{"compound": "Mg2SeS", "space_group": "P3m1", "method": "r²SCAN+rVV10", "unit cell volume [Å³]": 96.88, "number of formula units Z": 1}
{"compound": "Ge2SbGaTe5", "space_group": "P3m1, trigonal", "method": "rev-vdW-DF2", "unit cell volume [Å³]": 255.5, "number of formula units Z": 1, "volume per atom [Å³]": 28.39}
{"compound": "Co2AsO6", "space_group": "P312", "method": "r2SCAN meta-GGA", "unit cell volume (Z = 1) [Å³]": 83.25}
{"compound": "Si2CGe", "space_group": "Pmm2, orthorhombic", "method": "r²SCAN+rVV10", "volume of the conventional unit cell [Å³]": 61.77, "number of atoms in the cell": 4, "volume per atom [Å³]": 15.44}
{"compound": "Sc6Zr2Ta2C9", "space_group": "P-1", "method": "r2SCAN meta-GGA", "conventional cell volume [Å³]": 247.2, "number of atoms in the cell": 19, "volume per atom [Å³]": 13.01}
{"compound": "Ta5V5N12", "space_group": "P321", "method": "DFT (PBEsol)", "unit-cell volume [Å³]": 217.8, "number of formula units Z": 1}
{"compound": "Sr2ZrTiO6", "space_group": "Pmm2, orthorhombic", "method": "MACE-MPA-0 (machine-learned potential)", "unit cell volume [Å³]": 138.0, "number of formula units Z": 1}
{"compound": "Bi2Te", "space_group": "P-3m1, trigonal", "method": "PBE+D3(BJ)", "unit cell volume (12 atoms) [Å³]": 401.8, "volume per atom [Å³]": 33.48}
{"compound": "HfPt2Si2", "space_group": "I4/mmm, tetragonal", "method": "r²SCAN+rVV10", "unit cell volume [Å³]": 157.5, "number of atoms in the cell": 10}
{"compound": "Zr6AlGa2N3", "space_group": "C2/m, monoclinic", "method": "HSEsol", "unit cell volume (24 atoms) [Å³]": 377.7}
{"compound": "Hf2PtPd", "space_group": "Cmmm, orthorhombic", "method": "MACE-MPA-0 (machine-learned potential)", "unit-cell volume (8 atoms) [Å³]": 147.3}
{"compound": "Ag2Cd", "space_group": "Immm, orthorhombic", "method": "SevenNet-l3i5 (machine-learned potential)", "cell volume [Å³]": 113.9, "number of formula units Z": 2}
{"compound": "Mg3PCl3", "space_group": "Pm-3m, cubic", "method": "r2SCAN meta-GGA", "conventional cell volume [Å³]": 140.7, "number of atoms in the cell": 7}
{"compound": "BaOs2P2", "space_group": "I4/mmm", "method": "DFT (PBE)", "unit cell volume (10 atoms) [Å³]": 203.2}
{"compound": "titanium tetrabromide (TiBr4)", "space_group": "Pa-3, cubic", "method": "PET-OMat (a learned potential that was trained on PBE), at its own relaxed structure and not DFT's", "volume of the conventional unit cell (Z = 8) [Å³]": 1900, "volume per atom [Å³]": 47.49}
{"compound": "In2Ga2N3As", "space_group": "P3m1, trigonal", "method": "DFT (PBEsol)", "cell volume [Å³]": 127.8, "number of formula units Z": 1}
{"compound": "Heusler ZrPd2In", "method": "PET-OMAD-S (machine-learned potential)", "unit cell volume (16 atoms) [Å³]": 278.6}
{"compound": "rhombohedral germanium selenide", "method": "DFT (PBEsol)", "cell volume (hexagonal axes, 6 atoms) [Å³]": 131.5, "volume per atom [Å³]": 21.92}
{"compound": "calcite-type aluminum orthoborate", "space_group": "R-3c, rhombohedral", "method": "HSE06+D3", "unit cell volume (hexagonal axes, 30 atoms) [Å³]": 232.8, "volume per atom [Å³]": 7.760}
{"compound": "Ca5Ga4Sn", "space_group": "P4/mmm", "method": "HISS+SOC", "cell volume [Å³]": 255.8, "number of formula units Z": 1}
{"compound": "ordered Rb0.5K0.5Te", "space_group": "P-62m, hexagonal", "method": "r²SCAN+rVV10", "unit cell volume (12 atoms) [Å³]": 532.9}
{"compound": "AgHg2InSe3S", "space_group": "Cm, monoclinic", "method": "MACE-MPA-0+D3(BJ) (machine-learned potential)", "volume of the unit cell [Å³]": 443.9, "number of formula units Z": 2}
{"compound": "Y2Mn3FeGe4", "space_group": "C222, orthorhombic", "method": "SevenNet-0 (machine-learned potential)", "volume of the conventional unit cell [Å³]": 336.7, "number of formula units Z": 2}
{"compound": "Li2SO4·H2O", "space_group": "P2_1, monoclinic", "method": "HSEsol", "cell volume (Z = 2) [Å³]": 202.4}
{"compound": "Zr6NiIr5", "space_group": "Immm, orthorhombic", "method": "r2SCAN meta-GGA", "conventional cell volume [Å³]": 422.4, "number of formula units Z": 2}
{"compound": "NiAs-type NbS", "space_group": "P63/mmc", "method": "rSCAN", "unit cell volume [Å³]": 61.95, "number of atoms in the cell": 4}
{"compound": "cinnabar cadmium telluride", "method": "Stillinger-Weber (force field)", "unit-cell volume (6 atoms) [Å³]": 195.0, "volume per atom [Å³]": 32.50}
{"compound": "Sr4Pd2Au", "space_group": "R-3m, rhombohedral", "method": "DFT (PBEsol)", "unit cell volume (hexagonal axes) [Å³]": 612.5, "number of formula units Z": 3}
{"compound": "CuCd", "space_group": "Fd-3m", "method": "DFT (PBE)", "unit cell volume (16 atoms) [Å³]": 258.5, "volume per atom [Å³]": 16.16}
{"compound": "ordered Sc0.5In0.5N", "space_group": "R-3m, rhombohedral", "method": "MACE-MPA-0+D3(BJ) (machine-learned potential)", "conventional cell volume (hexagonal axes) [Å³]": 142.0, "number of atoms in the cell": 12}
{"compound": "As2TeSe2", "space_group": "Cm, monoclinic", "method": "r²SCAN+rVV10", "volume of the unit cell (10 atoms) [Å³]": 283.8, "volume per atom [Å³]": 28.38}
{"compound": "aluminum vanadate (AlVO4)", "space_group": "Fd-3m, cubic", "method": "PET-MAD-S 1.6 (machine-learned potential)", "unit-cell volume (48 atoms) [Å³]": 523.5}